Calculated properties

When MoSi2-type Ti2Pd is calculated with r2SCAN, harmonic, the first phonon band gap edge ratio from r2SCAN (upper/lower, 1 when there is no gap) is 1.1, the r2SCAN ZPE is 34.7 meV/atom and the r²SCAN-calculated S_vib at 298 K is 93.0 J/(mol K).
We ran GGA-PBEsol on monoclinic RuP4 and found that its lowest zone-center optical phonon frequency (negative if imaginary) is 186.4 cm-1, its orientation-averaged linear thermal expansion coefficient αL(300 K) is 5.157 ×10⁻⁶ K⁻¹, its mean Gruneisen parameter ⟨γ⟩ (300 K) is 1.156, its CP(T = 300 K) is 101.35 J/(mol K) and its entropy (298.15 K) is 92.90 J/(mol K).
When orthorhombic IrCo3 (space group #44) (under biaxial strain of -0.8% in the (001) plane) is calculated with PBEsol+DMFT, the Sommerfeld parameter γ is 43.96 mJ/(mol K²).
When an atomically thin sheet of orthorhombic CoTeBr (space group #59) (N = 2 layers) is calculated with PBEsol+DMFT, the Sommerfeld parameter γ is 3.492 mJ/(mol K²).
We ran r²SCAN on orthorhombic Sr2LaAu3 (space group #65) and found that its energy above the convex hull is 44 meV/atom, its cohesive energy is 3.77 eV per atom, its density of states at the Fermi level is 0.69 per eV per atom, its band-structure Sommerfeld coefficient γ_band is 9.72 mJ/(mol K²), its density is 9.12 g/cm³ and its E_form (SOC) is -0.811 eV per atom.
When non-crystalline Ge–Se–S (40 at.% Ge, 28 at.% Se and 32 at.% S) is calculated with r2SCAN+rVV10 (remark: a learned potential made the glass), the vibrational entropy at 300 K is 4.26 k_B per atom and the zero-point energy is 33.8 meV/atom.
When PdSn3 in which gold replaces 2 of 8 palladium atoms is calculated with r²SCAN, the relative formation volume ΔVf/V_elements is -4.56 %, the formation enthalpy is -0.239 eV/atom and the energy relative to the lowest-energy decomposition products is 0.028 eV/atom.
We ran r²SCAN on monoclinic ordered ScHf0.25Zr0.75 (space group #12) and found that its energy above the convex hull is 69 meV/atom, its cohesive energy is 4.89 eV per atom, its density of states at the Fermi level is 1.56 per eV per atom, its band-structure Sommerfeld coefficient γ_band is 7.34 mJ/(mol K²), its density is 5.54 g/cm³ and its E_form (SOC) is 0.052 eV per atom.
We ran r²SCAN on hexagonal MnPtSi (space group #187) and found that its energy above the convex hull is 73 meV/atom, its cohesive energy is 5.12 eV per atom, its density of states at the Fermi level is 0.36 per eV per atom, its band-structure Sommerfeld coefficient γ_band is 2.58 mJ/(mol K²), its density is 10.57 g/cm³ and its E_form (SOC) is -0.582 eV per atom.
We ran r²SCAN on monoclinic Zr2FeSb (space group #11) and found that its energy above the convex hull is 139 meV/atom, its cohesive energy is 5.09 eV per atom, its density of states at the Fermi level is 0.65 per eV per atom, its band-structure Sommerfeld coefficient γ_band is 6.16 mJ/(mol K²), its density is 7.35 g/cm³ and its E_form (SOC) is -0.448 eV per atom.
We ran r²SCAN on orthorhombic Sc2PtCuGa4 (space group #38) and found that its energy above the convex hull is 10 meV/atom, its cohesive energy is 4.36 eV per atom, its density of states at the Fermi level is 0.29 per eV per atom, its band-structure Sommerfeld coefficient γ_band is 5.44 mJ/(mol K²), its density is 7.97 g/cm³ and its E_form (SOC) is -0.738 eV per atom.
When RbCaBr3 (space group Pnma) is calculated with r2SCAN+rVV10, the vib. entropy (50 K) is 54.0 J/(mol K), the vib. entropy (100 K) is 115.0 J/(mol K), the vib. entropy (200 K) is 192.5 J/(mol K), the vib. entropy (298 K) is 240.0 J/(mol K), the vib. entropy (600 K) is 326.0 J/(mol K) and the vib. entropy (1000 K) is 389.5 J/(mol K).
When Ba2CaAlSi2 (space group Ibam) is calculated with r²SCAN, the energy above the convex hull is 72 meV/atom, the cohesive energy is 3.61 eV per atom, the density of states at the Fermi level is 0.47 per eV per atom, the band-structure Sommerfeld coefficient γ_band is 6.72 mJ/(mol K²) and the density is 3.68 g/cm³.
We ran PBEsol+DMFT on tetragonal Ti5Pt4Au (space group #123) and found that its Sommerfeld parameter γ is 35.24 mJ/(mol K²).
When rhombohedral CuGa12Al6 (space group #148) is calculated with r²SCAN, the energy above the convex hull is 145 meV/atom, the cohesive energy is 3.02 eV per atom, the density of states at the Fermi level is 0.39 per eV per atom, the band-structure Sommerfeld coefficient γ_band is 17.3 mJ/(mol K²) and the density is 5.13 g/cm³.
We ran PBEsol+DMFT on tetragonal Ag2CoAl3 (space group #123) (in the Ir2CoAl3 lattice) and found that its Sommerfeld parameter γ is 7.392 mJ/(mol K²).
We ran r²SCAN on monoclinic Zr2Ti4C3Sb3 (space group #15) and found that its energy above the convex hull is 69 meV/atom, its cohesive energy is 5.85 eV per atom, its density of states at the Fermi level is 0.58 per eV per atom, its band-structure Sommerfeld coefficient γ_band is 16.3 mJ/(mol K²), its density is 6.71 g/cm³ and its E_form (SOC) is -0.795 eV per atom.
We ran r²SCAN on orthorhombic Ti3Pd2Si3 (space group #63) and found that its energy above the convex hull is 67 meV/atom, its cohesive energy is 5.32 eV per atom, its density of states at the Fermi level is 0.62 per eV per atom, its band-structure Sommerfeld coefficient γ_band is 11.68 mJ/(mol K²) and its density is 6.10 g/cm³.
When monoclinic ordered Ta0.5Nb0.5V5 (space group #12) is calculated with PBEsol+DMFT, the Sommerfeld parameter γ is 30.732 mJ/(mol K²).
When orthorhombic Zr4CN (space group #74) is calculated with r²SCAN, the energy above the convex hull is 42 meV/atom, the cohesive energy is 6.89 eV per atom, the density of states at the Fermi level is 0.41 per eV per atom, the band-structure Sommerfeld coefficient γ_band is 5.76 mJ/(mol K²) and the density is 6.43 g/cm³.
When tetragonal Ir4CoAl5 (space group #123) is calculated with PBEsol+DMFT, the Sommerfeld parameter γ is 7.26 mJ/(mol K²).
We ran PBEsol+DMFT on orthorhombic Nb3ReS6Se2 (space group #44) and found that its Sommerfeld parameter γ is 14.45 mJ/(mol K²).
We ran PBEsol+DMFT on L12 TiCo3 (space group Pm-3m) (+3% biaxial strain in the (110) plane) and found that its Sommerfeld parameter γ is 25.460 mJ/(mol K²).
We ran r2SCAN+U on Ba2VO4 (space group P21/c) and found that its vib. entropy (50 K) is 23.1 J/(mol K), its vib. entropy (100 K) is 67.9 J/(mol K), its vib. entropy (200 K) is 142.1 J/(mol K), its vib. entropy (298 K) is 196.7 J/(mol K), its vib. entropy (600 K) is 305.9 J/(mol K) and its vib. entropy (1000 K) is 392.0 J/(mol K).